Computed values

Within r²SCAN, Ba2SrLaO4 (barium strontium lanthanum oxide) [P2/m, #10] is found to have a stiffness coefficient c44 of 51.2 GPa, a stiffness coefficient c55 of 49.6 GPa, a stiffness coefficient c66 of 49.3 GPa, a stiffness coefficient c15 of -6.2 GPa, a stiffness coefficient c25 of 4.8 GPa and a stiffness coefficient c35 of -1.5 GPa.
NaCeSe2 (sodium cerium selenide) [R-3m, #166] was studied in r2SCAN+rVV10, where its stiffness coefficient c11 equals 84.4 GPa, its stiffness coefficient c12 equals 24.2 GPa, its stiffness coefficient c13 equals 22.8 GPa, its stiffness coefficient c33 equals 50.7 GPa, its stiffness coefficient c44 equals 22.6 GPa and its stiffness coefficient c14 equals 4.6 GPa.
Within r2SCAN+rVV10 and r2SCAN, Ga2Te5 (gallium telluride) [Cc, #9] is found to have a stiffness coefficient c44 of 11.3 GPa, a stiffness coefficient c55 of 7.1 GPa, a stiffness coefficient c66 of 17.9 GPa, a stiffness coefficient c15 of 0.1 GPa, a stiffness coefficient c25 of 0.1 GPa and a stiffness coefficient c35 of 0.2 GPa.
K4TlI5 (potassium thallium iodide) [I4/m, #87] was studied in r2SCAN+rVV10, where its stiffness coefficient c16 equals 6.8 GPa.
CrSi (chromium silicide) [P213, #198] was studied in r²SCAN, where its stiffness coefficient c11 equals 326 GPa, its stiffness coefficient c12 equals 76.5 GPa and its stiffness coefficient c44 equals 106 GPa.
MnGa2AsO8 [Cmmm] was studied in r2SCAN+U, where its stiffness coefficient c11 equals 524 GPa, its stiffness coefficient c12 equals 43.0 GPa, its stiffness coefficient c13 equals 141 GPa, its stiffness coefficient c22 equals 314 GPa, its stiffness coefficient c23 equals 136 GPa and its stiffness coefficient c33 equals 487 GPa.
Within r2SCAN+U, ZnNiScO4 (zinc nickel scandium oxide) [C2/c, #15] is found to have a stiffness coefficient c44 of 77.0 GPa, a stiffness coefficient c55 of 86.7 GPa, a stiffness coefficient c66 of 91.1 GPa, a stiffness coefficient c15 of 10.1 GPa, a stiffness coefficient c25 of -3.5 GPa and a stiffness coefficient c35 of 11.0 GPa.
Within r²SCAN, Ag2ZrF6 [P21/c] is found to have a stiffness coefficient c44 of 6.2 GPa, a stiffness coefficient c55 of 7.3 GPa, a stiffness coefficient c66 of 6.1 GPa, a stiffness coefficient c15 of 4.9 GPa, a stiffness coefficient c25 of 5.3 GPa and a stiffness coefficient c35 of 3.8 GPa.
Sr2HfZrP4 (strontium hafnium zirconium phosphide) [P2/m, #10] was studied in r²SCAN, where its stiffness coefficient c11 equals 151 GPa, its stiffness coefficient c12 equals 39.3 GPa, its stiffness coefficient c13 equals 51.0 GPa, its stiffness coefficient c22 equals 152 GPa, its stiffness coefficient c23 equals 51.2 GPa and its stiffness coefficient c33 equals 152 GPa.
Within r²SCAN, Ag2P7 [C2/m] is found to have a stiffness coefficient c46 of -4.0 GPa.
Within r²SCAN, ScNiAl5 intermetallic [P4/mmm, #123] is found to have a stiffness coefficient c11 of 235 GPa, a stiffness coefficient c12 of 27.0 GPa, a stiffness coefficient c13 of 51.8 GPa, a stiffness coefficient c33 of 222 GPa, a stiffness coefficient c44 of 65.7 GPa and a stiffness coefficient c66 of 72.2 GPa.
Within r²SCAN, La2YScS4 (lanthanum yttrium scandium sulfide) [P2/m, #10] is found to have a stiffness coefficient c46 of 29.9 GPa.
CdZn3Se4 (cadmium zinc selenide) [P-4m2, #115] was studied in r2SCAN+rVV10 and r2SCAN, where its stiffness coefficient c11 equals 104 GPa, its stiffness coefficient c12 equals 33.0 GPa, its stiffness coefficient c13 equals 54.5 GPa, its stiffness coefficient c33 equals 86.7 GPa, its stiffness coefficient c44 equals 32.5 GPa and its stiffness coefficient c66 equals 14.8 GPa.
W7Mo intermetallic [Im-3m, #229] was studied in r²SCAN, where its stiffness coefficient c11 equals 541 GPa, its stiffness coefficient c12 equals 200 GPa and its stiffness coefficient c44 equals 144 GPa.
MgAl6O10 (magnesium aluminum oxide) [Cm, #8] was studied in r²SCAN, where its stiffness coefficient c46 equals -45.7 GPa.
C12H16CuN4O4 [P21/c, #14] was studied in r2SCAN+rVV10, where its stiffness coefficient c11 equals 47.6 GPa, its stiffness coefficient c12 equals 9.7 GPa, its stiffness coefficient c13 equals 13.3 GPa, its stiffness coefficient c22 equals 20.1 GPa, its stiffness coefficient c23 equals 14.9 GPa and its stiffness coefficient c33 equals 50.4 GPa.
Mg2PtSi2 (magnesium platinum silicide) [C2/m, #12] was studied in r²SCAN, where its stiffness coefficient c11 equals 182 GPa, its stiffness coefficient c12 equals 56.8 GPa, its stiffness coefficient c13 equals 91.9 GPa, its stiffness coefficient c22 equals 180 GPa, its stiffness coefficient c23 equals 73.4 GPa and its stiffness coefficient c33 equals 137 GPa.
Within r2SCAN+rVV10, Ba4ZrAs4 (barium zirconium arsenide) [P42/nmc, #137] is found to have a stiffness coefficient c11 of 59.5 GPa, a stiffness coefficient c12 of 34.5 GPa, a stiffness coefficient c13 of 29.7 GPa, a stiffness coefficient c33 of 53.6 GPa, a stiffness coefficient c44 of 15.6 GPa and a stiffness coefficient c66 of 29.6 GPa.
SrY2F8 (strontium yttrium fluoride) [P4/mmm, #123] was studied in r²SCAN, where its stiffness coefficient c11 equals 159 GPa, its stiffness coefficient c12 equals 52.4 GPa, its stiffness coefficient c13 equals 34.3 GPa, its stiffness coefficient c33 equals 107 GPa, its stiffness coefficient c44 equals 30.8 GPa and its stiffness coefficient c66 equals 44.4 GPa.
Within r2SCAN+U, BaCo(CO3)2 [P-1, #2] is found to have a stiffness coefficient c24 of 13.4 GPa, a stiffness coefficient c25 of -8.7 GPa, a stiffness coefficient c26 of 1.5 GPa, a stiffness coefficient c34 of -0.4 GPa, a stiffness coefficient c35 of 0.3 GPa and a stiffness coefficient c36 of -1.2 GPa.
Sc5WRu6 intermetallic [Cmmm, #65] was studied in r²SCAN, where its stiffness coefficient c11 equals 289 GPa, its stiffness coefficient c12 equals 145 GPa, its stiffness coefficient c13 equals 96.8 GPa, its stiffness coefficient c22 equals 288 GPa, its stiffness coefficient c23 equals 98.6 GPa and its stiffness coefficient c33 equals 321 GPa.
Within r²SCAN, Au3SnP7 (gold tin phosphide) [P21/m, #11] is found to have a stiffness coefficient c46 of -13.3 GPa.
Within r2SCAN+rVV10, C11H11CaNO7 [P-1, #2] is found to have a stiffness coefficient c44 of 6.6 GPa, a stiffness coefficient c55 of 5.8 GPa, a stiffness coefficient c66 of 19.4 GPa, a stiffness coefficient c14 of 0.5 GPa, a stiffness coefficient c15 of 6.4 GPa and a stiffness coefficient c16 of -6.7 GPa.
Within r²SCAN, Sc2Co3Ga4 [Fmmm] is found to have a stiffness coefficient c44 of 70.8 GPa, a stiffness coefficient c55 of 11.2 GPa and a stiffness coefficient c66 of 63.1 GPa.
Ni9Sn2Ge (nickel tin germanide) [P4/mmm, #123] was studied in r²SCAN, where its stiffness coefficient c11 equals 279 GPa, its stiffness coefficient c12 equals 153 GPa, its stiffness coefficient c13 equals 152 GPa, its stiffness coefficient c33 equals 280 GPa, its stiffness coefficient c44 equals 111 GPa and its stiffness coefficient c66 equals 110 GPa.
NbRh2Zn intermetallic [Pmmn, #59] was studied in r²SCAN, where its stiffness coefficient c44 equals 56.5 GPa, its stiffness coefficient c55 equals -0.9 GPa and its stiffness coefficient c66 equals 66.3 GPa.
Sc6Fe2Au intermetallic [Immm, #71] was studied in r²SCAN, where its stiffness coefficient c11 equals 123 GPa, its stiffness coefficient c12 equals 51.9 GPa, its stiffness coefficient c13 equals 53.0 GPa, its stiffness coefficient c22 equals 106 GPa, its stiffness coefficient c23 equals 62.6 GPa and its stiffness coefficient c33 equals 109 GPa.
BaMg2V2O8 [R-3] was studied in r²SCAN, where its stiffness coefficient c15 equals 5.4 GPa.
Zr3SnC [Cmcm] was studied in r²SCAN, where its stiffness coefficient c44 equals 88.3 GPa, its stiffness coefficient c55 equals 99.2 GPa and its stiffness coefficient c66 equals 103 GPa.
Within r²SCAN, MgMo2O7 (magnesium molybdenum oxide) [P21/c, #14] is found to have a stiffness coefficient c44 of 10.4 GPa, a stiffness coefficient c55 of 16.1 GPa, a stiffness coefficient c66 of 19.9 GPa, a stiffness coefficient c15 of 8.0 GPa, a stiffness coefficient c25 of -0.9 GPa and a stiffness coefficient c35 of 1.1 GPa.
Within r²SCAN, Y2OSe2 [Pnma] is found to have a stiffness coefficient c11 of 111 GPa, a stiffness coefficient c12 of 37.5 GPa, a stiffness coefficient c13 of 46.7 GPa, a stiffness coefficient c22 of 151 GPa, a stiffness coefficient c23 of 45.4 GPa and a stiffness coefficient c33 of 149 GPa.
Within r2SCAN+rVV10, CuSb6O8(SO4)2 [P-1, #2] is found to have a stiffness coefficient c45 of -4.3 GPa, a stiffness coefficient c46 of 1.4 GPa and a stiffness coefficient c56 of -9.5 GPa.